{"formula": "FrCr₅S₈", "sg": "#12", "xc": "r²SCAN", "formation enthalpy [eV/atom]": -1.14}
{"formula": "CeNiRhAs₂", "sg": "#129", "xc": "r²SCAN", "formation enthalpy [eV/atom]": -0.94}